Calculated properties

1. Ca5Sn3O (space group I4/mcm): r²SCAN theoretical band gap 0.0 eV
2. EuHBr (space group P4/nmm), (100) surface, d_slab = 4.1 Å: r²SCAN surface ionization energy 3.3 eV
3. KDy(CO3)2 (space group C2/c): r²SCAN elastic constant (C44) 14.6 GPa, elastic constant (C55) 27.6 GPa, elastic constant (C66) 72.3 GPa, elastic constant (C15) 6.2 GPa, elastic constant (C25) -7.4 GPa, elastic constant (C35) 5.1 GPa
4. KMnVCl6 (space group P312): HSE sizes of the largest moments within atomic spheres (Mn) 4.50 μB, sizes of the largest moments within atomic spheres (V) 1.76 μB
5. MnScInSe3 (space group Cmcm): r²SCAN+rVV10 elastic constant (C11) 69.3 GPa, elastic constant (C12) 15.3 GPa, elastic constant (C13) 22.2 GPa, elastic constant (C22) 36.2 GPa, elastic constant (C23) 21.3 GPa, elastic constant (C33) 93.1 GPa
6. LiFeBr3 (space group Ama2): r²SCAN+U+rVV10 nearest neighbours (Fe–Br) 2.48 Å, nearest neighbours (Li–Br) 2.50 Å
7. CaGe contact on 6H-SiC(0001): r²SCAN with HSE06 band edges (remark: this method failed its lab check) electron barrier 0.49 eV, hole barrier 2.42 eV
8. HfSe1.519S0.481 (space group P-3m1), configurationally random alloy: HSE theoretical band gap 1.3 eV